Computed values

Task: estimate the PBEsol result for Ti3Ru (Fm-3m) (remark: other calculations of this phase find no net moment).
Answer: magnetic moment 1.63 μB/formula unit

Q: What does r2SCAN give for gamma-magnesium silver antimonide?
A: The total spin moment per formula unit is 0.00 μB.

Q: What does r²SCAN+U give for CsMoCl₃ (C2/c)?
A: The total spin moment is 0.00 μB per formula unit.

Q: What does r²SCAN+rVV10 give for V2C (P-3m1)?
A: The magnetic moment is 0.00 μB per formula unit.